{"compound": "Hf0.57W0.38La0.05O2.355 glass", "method": "r2SCAN+rVV10", "remark": "a learned potential made the glass", "S_vib(300 K) [k_B per atom]": 2.55, "zero point energy EZP [meV per atom]": 70.5}
{"compound": "B26Co64Si10 glass", "method": "DFT-r2SCAN", "remark": "a learned potential made the glass", "S_vib(300 K) [k_B per atom]": 2.68, "zero point energy EZP [meV per atom]": 56.1}
{"compound": "Ti0.79Al0.21O1.895 glass", "method": "r2SCAN+rVV10", "remark": "a learned potential made the glass", "S_vib(300 K) [k_B per atom]": 1.94, "zero point energy EZP [meV per atom]": 78.2}
{"compound": "In0.6Al0.4O1.5 glass", "method": "r2SCAN+rVV10", "remark": "a learned potential made the glass", "S_vib(300 K) [k_B per atom]": 2.29, "zero point energy EZP [meV per atom]": 72.3}
{"compound": "amorphous Si74C26 at 2.487 g/cm³", "method": "r2SCAN+rVV10", "remark": "a learned potential made the glass", "S_vib(300 K) [k_B per atom]": 1.86, "zero point energy EZP [meV per atom]": 78.4}
{"compound": "amorphous Ge38As23Te39", "method": "r2SCAN+rVV10", "remark": "a learned potential made the glass", "S_vib(300 K) [k_B per atom]": 5.15, "zero point energy EZP [meV per atom]": 23.7}
{"compound": "Ta0.31Ti0.31Si0.17Te0.21O2.155 glass", "method": "r2SCAN+rVV10", "remark": "a learned potential made the glass", "S_vib(300 K) [k_B per atom]": 2.30, "zero point energy EZP [meV per atom]": 76.2}
{"compound": "Si0.89B0.06Ca0.05OxNy glass (N/(N+O) = 0.68)", "method": "r2SCAN+rVV10", "remark": "a learned potential made the glass", "S_vib(300 K) [k_B per atom]": 1.35, "zero point energy EZP [meV per atom]": 110}
{"compound": "B12Fe81Ni7 glass", "method": "DFT-r2SCAN", "remark": "a learned potential made the glass", "S_vib(300 K) [k_B per atom]": 3.24, "zero point energy EZP [meV per atom]": 43.5}
{"compound": "Sn0.64In0.36O1.82 glass", "method": "r2SCAN+rVV10", "remark": "a learned potential made the glass", "S_vib(300 K) [k_B per atom]": 2.48, "zero point energy EZP [meV per atom]": 66.0}
{"compound": "Ni49Ta51 glass", "method": "DFT-r2SCAN", "remark": "a learned potential made the glass", "S_vib(300 K) [k_B per atom]": 4.28, "zero point energy EZP [meV per atom]": 29.2}
{"compound": "a-(In2O3)0.495(Ga2O3)0.339(HfO2)0.165", "method": "r2SCAN+rVV10", "remark": "a learned potential made the glass", "S_vib(300 K) [k_B per atom]": 2.55, "zero point energy EZP [meV per atom]": 64.6}
{"compound": "Al0.4Si0.3Y0.3OxNy glass (N/(N+O) = 0.12)", "method": "r2SCAN+rVV10", "remark": "a learned potential made the glass", "S_vib(300 K) [k_B per atom]": 1.89, "zero point energy EZP [meV per atom]": 87.2}
{"compound": "As25Se54Te21 glass", "method": "r2SCAN+rVV10", "remark": "a learned potential made the glass", "S_vib(300 K) [k_B per atom]": 5.38, "zero point energy EZP [meV per atom]": 23.3}
{"compound": "Zr0.48Ti0.21Ga0.16Al0.15O1.845 glass", "method": "r2SCAN+rVV10", "remark": "a learned potential made the glass", "S_vib(300 K) [k_B per atom]": 2.10, "zero point energy EZP [meV per atom]": 73.3}
{"compound": "B47C53 glass (density 2.710 g/cm³)", "method": "r2SCAN+rVV10", "remark": "a learned potential made the glass", "S_vib(300 K) [k_B per atom]": 0.714, "zero point energy EZP [meV per atom]": 142}